Calculations on Al₃ScO₆ (space group R3) with r2SCAN yield a volume of the conventional unit cell (hexagonal axes) of 275.7 Å³, a number of formula units Z of 3 and a volume per atom of 9.190 Å³. Calculations on CdTm₂S₄ (space group Fd-3m) with optB88-vdW yield a unit cell volume of 1383 Å³ and a number of formula units Z of 8. Calculations on RuPd2NiGe2 (space group P-4m2) with PBEsol yield a conventional cell volume of 84.70 Å³, a number of atoms in the cell of 6 and a volume per atom of 14.12 Å³. With r2SCAN, we obtain for NiAlGe (space group F-43m) a volume of the unit cell (Z = 4) of 174.4 Å³ and a volume per atom of 14.54 Å³. With PBEsol, we obtain for Li2CuAgGa4S8 (space group Amm2) a unit cell volume of 633.4 Å³ and a number of formula units Z of 2. With r2SCAN, we obtain for Ag₆Au₂As (space group Immm) a unit cell volume (18 atoms) of 315.6 Å³. Calculations on Co4CuIn5 (space group P4/mmm) with r2SCAN (remark: doubtful) yield a unit cell volume of 154.1 Å³ and a number of formula units Z of 1. With rev-vdW-DF2, we obtain for BaNi3Zn2 (space group P6/mmm) a volume of the conventional unit cell of 97.91 Å³ and a number of formula units Z of 1. Calculations on Ni₃Co₃Cr₂S₈ (space group F222) with r2SCAN (remark: doubtful) yield a cell volume V (64 atoms) of 1129 Å³. Calculations on AlSr₅ (space group C2/m) with r2SCAN yield a unit cell volume (12 atoms) of 571.1 Å³. With r2SCAN, we obtain for Co3In2Ge2 (space group Immm) a unit cell volume (Z = 2) of 209.2 Å³ and a volume per atom of 14.95 Å³. Calculations on V2Ti2O7 (space group Fd-3m) with N12 yield a volume of the unit cell of 866.7 Å³ and a number of atoms in the cell of 88. With PBEsol, we obtain for ScAgO₂ (space group P6₃/mmc) a unit cell volume (8 atoms) of 108.3 Å³. Calculations on otavite (cadmium(II) carbonate) with PBE yield a volume of the conventional unit cell (hexagonal axes) of 362.0 Å³ and a number of atoms in the cell of 30. With GFN1-xTB (tight binding), we obtain for AgCuI₂ (space group P-4m2) a conventional cell volume (4 atoms) of 130.6 Å³. Calculations on InNiO₃ (space group Pnma) with HSE06 yield a unit-cell volume of 200.8 Å³, a number of atoms in the cell of 20 and a volume per atom of 10.04 Å³.